DFT results

* SrZnPoO5 (C2/c): r2SCAN volume 15 A^3/atom
* orthorhombic barium strontium gold nitride (BaSrAuN) (Cmcm): r2SCAN compression modulus 46 GPa
* monoclinic Sr₂CdWO₆(001) slab, top layer half a plane of Sr, then O: r2SCAN outward relaxation of surface Sr atoms relative to the slab center -0.41 Å
* tetragonal strontium indium fluoride (Sr₃In₂F₁₂) (P4/mbm): HSE06 theoretical energy gap 7.1 eV
* monoclinic Ba₄AsI₅ (C2/m): r2SCAN+rVV10 theoretical direct band gap with SOC 1.78 eV
* kotulskite (PdTe) (P6₃/mmc), (101̄0) surface plane, 14.4 Å thick film: PET-MAD-S 1.6 (machine-learned potential) surface energy per unit area 0.4 J/m²
* LaPdSbO6 (P312): r2SCAN unsigned quadrupole coupling constant (QCC) of Sb 63.0 MHz, frequency of the uppermost Sb NQR line 18.9 MHz, principal EFG component Vzz at the O site -11.0 ×10²¹ V/m², η of the EFG at O 0.74, unsigned quadrupole coupling constant (QCC) of O 6.79 MHz, frequency of the uppermost O NQR line 1.88 MHz
* rhombohedral hafnium tungsten titanium carbide (Hf₂WTiC₄) (R3m), Se on the C site (next to 3 Hf and 3 W), sublattice concentration 1/16: PBEsol mean density of states in a window of roughly ±0.4 eV centred on EF 0.228 states/eV per atom
* tetragonal Mg-Rh-Sn compound MgRhSn (P4/nmm): r2SCAN mean atoms-in-molecules (AIM) basin volume for Mg 6.5 Å^3, mean atoms-in-molecules (AIM) basin volume for Rh 21.9 Å^3, mean atoms-in-molecules (AIM) basin volume for Sn 30.0 Å^3
* orthorhombic La-Pt-Sn compound La₃Pt₂Sn₃ (Cmcm): r2SCAN occupation n_5d per La atom 2.1, barycentre of the filled part of the La 5d band referenced to the Fermi energy -2.22 eV, occupation n_4f per La atom 0.2, barycentre of the filled part of the La 4f band referenced to the Fermi energy -1.62 eV, occupation n_5d per Pt atom 9.0, barycentre of the filled part of the Pt 5d band referenced to the Fermi energy -3.21 eV
* Tl3WI2Cl6 (P-1): r2SCAN+U+rVV10 abs(m_spin) on W (SOC) 0.77 μ_B, net spin moment with SOC 1.00 μB per formula unit
* hexagonal calcium yttrium silicide (CaY₂Si₆) (P6/mmm): r2SCAN ε″ (interband, 3 eV) 7.5, ε″ (interband, 5 eV) 10